Computed values

ScAlP2 (P3m1) | PET-OMat-S (machine-learned potential) | unit-cell volume: 94.02 Å³ | number of formula units Z: 1
Hf2V2Si3 (P21/c) | r2SCAN | unit-cell volume: 426.2 Å³ | number of atoms in the cell: 28 | volume per atom: 15.22 Å³
Sc4Os7Ge6 (Im-3m) | r2SCAN | unit-cell volume (Z = 2): 537.9 Å³
AcSnGe (Cmcm) | LDA | unit-cell volume: 337.2 Å³ | number of formula units Z: 4
MgHfN2 (R-3m) | r2SCAN | unit-cell volume (hexagonal axes): 133.4 Å³ | number of formula units Z: 3 | volume per atom: 11.12 Å³
Ti3SnH (Pm-3m) | PBEsol | unit-cell volume (5 atoms): 70.21 Å³
CuMnO2 (C2/m) | revPBE+D3 | unit-cell volume: 91.52 Å³ | number of atoms in the cell: 8 | volume per atom: 11.44 Å³
elemental silver (Ag) | PBEsol | unit-cell volume (4 atoms): 66.64 Å³
LiInSn (P63/mmc) | PBEsol | unit-cell volume: 138.3 Å³ | number of atoms in the cell: 6 | volume per atom: 23.05 Å³
Au2SnSb (R-3m) | LDA | unit-cell volume (hexagonal axes): 264.4 Å³ | number of atoms in the cell: 12
FeAgCu2 (I-4m2) | LDA | unit-cell volume (8 atoms): 98.65 Å³ | volume per atom: 12.33 Å³
B2 cobalt monoaluminide | EAM (force field) | unit-cell volume (2 atoms): 21.88 Å³
CdZnTe2 (P-4m2) | MACE-MPA-0+D3(BJ) (machine-learned potential) | unit-cell volume: 126.9 Å³ | number of formula units Z: 1
Au5Ir3Te6 (Cmcm) | r2SCAN | unit-cell volume: 1321 Å³ | number of formula units Z: 4
YCrO4F (P21/c) | r²SCAN+U | unit-cell volume: 367.1 Å³ | number of atoms in the cell: 28
C13H10N4O4 (P-1) | r²SCAN+rVV10 | unit-cell volume: 600.8 Å³ | number of atoms in the cell: 62
Y3Ir2Pd (P4/mmm) | r²SCAN+D3(BJ)-ATM | unit-cell volume (Z = 1): 121.3 Å³
Pr3Yb3(BO3)5 (P63mc) | HSE06 | unit-cell volume (52 atoms): 616.7 Å³
PtNiSi (F-43m) | r2SCAN | unit-cell volume: 172.4 Å³ | number of formula units Z: 4
MgNb2Ir3Sb3 (Cc) | r2SCAN | unit-cell volume (Z = 4): 720.0 Å³
Al2PSb (R3m) | PET-OMat-S (machine-learned potential) | unit-cell volume (hexagonal axes): 303.2 Å³ | number of formula units Z: 3
ordered In0.875Al0.125P (F-43m) | r²SCAN+rVV10 | unit-cell volume: 1587 Å³ | number of atoms in the cell: 64
Ir2NiCuAl2 (P4mm) | r2SCAN | unit-cell volume: 152.4 Å³ | number of formula units Z: 2 | volume per atom: 12.70 Å³
CuSnAs (P63mc) | HSEsol | unit-cell volume: 130.6 Å³ | number of atoms in the cell: 6